Calculated properties

C7H5P (Pc) was studied in r2SCAN+rVV10 (remark: doubtful), where its harmonic mean of the directional hole effective masses equals 2.423 m0.
In₂Ga₅N₇ (R3m, #160) was studied in DFT-LDA, where its harmonic mean of the directional hole effective masses equals 0.366 m0.
Within rev-vdW-DF2, orthorhombic Sb₂Se₃ is found to have a harmonic mean of the directional hole effective masses of 0.438 m0.
Within r2SCAN meta-GGA, Re₂S₂TeSe (P4̄m2, #115) (SL with (m, n) = (2, 2)) (remark: doubtful: the gap is so narrow that the bands may be inverted) is found to have a harmonic mean of the directional hole effective masses of 0.447 m0.
CaMgBiI (R3̄m, #166) was studied in DFT-LDA, where its harmonic mean of the directional hole effective masses equals 0.301 m0.
CaS₂ (C2/c, #15) was studied in HSE06 hybrid DFT (remark: doubtful), where its harmonic mean of the directional hole effective masses equals 1.053 m0.
Within HISS, Mn₄Si₇ (P4̄c2, #116) (+1.6% [001] uniaxial strain, lateral dimensions fixed) (remark: doubtful) is found to have a harmonic mean of the directional hole effective masses of 1.452 m0.
Within DFT-LDA, La₂SeF₂Cl₂ (R3̄m, #166) is found to have a harmonic mean of the directional hole effective masses of 0.923 m0.
Within TM, LaInS2 (R-3m) (at 0.5 GPa) is found to have a harmonic mean of the directional hole effective masses of 0.374 m0.
Within BEEF-vdW, Cd₄TaNbO₉ (P3c1, #158) is found to have a harmonic mean of the directional hole effective masses of 2.059 m0.
PbCdS2 (P3m1) (at 1 GPa) was studied in DFT (PBEsol) (remark: doubtful), where its harmonic mean of the directional hole effective masses equals 0.713 m0.
LuBiC₃N₆ (R3, #146) (+1% (0001) biaxial strain) was studied in LAK (remark: doubtful), where its harmonic mean of the directional hole effective masses equals 1.944 m0.
C14H12F12I2N2 (P-1) was studied in HISS (remark: doubtful), where its harmonic mean of the directional hole effective masses equals 6.358 m0.
Pb₂Ag₂Bi₂Se₃S₃ (Pm, #6) was studied in rev-vdW-DF2, where its harmonic mean of the directional hole effective masses equals 0.368 m0.
Within DFT (PBEsol), CdScPS (R3m, #160) is found to have a harmonic mean of the directional hole effective masses of 1.688 m0, a Hill shear modulus of 11.73 GPa, an E_VRH of 33.14 GPa, an elastic modulus C11 of 80.07 GPa and an elastic modulus C12 of 52.65 GPa.
Mg2Zn5S7 (R3m) was studied in r2SCAN+rVV10, where its harmonic mean of the directional hole effective masses equals 0.595 m0.
MnTiF₆ (Fm3̄m, #225) was studied in WC, where its harmonic mean of the directional hole effective masses equals 1.581 m0 and its largest single-site spin moment (m_max) equals 4.447 μ_B.
B3 AlSb was studied in r2SCAN meta-GGA, where its harmonic mean of the directional hole effective masses equals 0.200 m0. Experiment gives it a hole mass of 0.4 m_e.
C₆H₈N₂O₂ (P2₁/c, #14) (at 2 GPa) was studied in r2SCAN+rVV10, where its harmonic mean of the directional hole effective masses equals 2.148 m0.
Mg₂HgZn₂Se₅ (R3m, #160) was studied in r2SCAN meta-GGA, where its harmonic mean of the directional hole effective masses equals 0.367 m0.
LiNbPtZn (F4̄3m, #216) was studied in DFT-LDA, where its harmonic mean of the directional hole effective masses equals 0.202 m0, its Hill shear modulus equals 82.69 GPa, its E_VRH equals 216.3 GPa, its elastic modulus C11 equals 239.3 GPa and its elastic modulus C12 equals 161.9 GPa.
Rb₂CdGeSe₄ (I4̄, #82) (lattice fixed to that of K₂CdGeSe₄) was studied in DFT-LDA, where its harmonic mean of the directional hole effective masses equals 0.512 m0.
Sc₂LiAgS₄ (Ima2, #46) was studied in DFT (PBEsol), where its harmonic mean of the directional hole effective masses equals 0.618 m0.
C23H11F5Te2S2 (P-1) was studied in r2SCAN+D3(BJ) (remark: doubtful), where its harmonic mean of the directional hole effective masses equals 3.370 m0.